Simulation summary

r²SCAN gives MgS (P63/mmc) a unit cell volume (Z = 4) of 143.8 Å³.

r²SCAN predicts that V2GeSn (P3m1) has a cell volume (4 atoms) of 76.48 Å³ and a volume per atom of 19.12 Å³.

SevenNet-0 (machine-learned potential) predicts that Ag2Se (Cmce) has a volume of the unit cell (Z = 4) of 257.3 Å³.

GGA-PBEsol gives Sc2GaN3 (P-3m1) a volume of the conventional unit cell of 63.33 Å³ and a number of atoms in the cell of 6.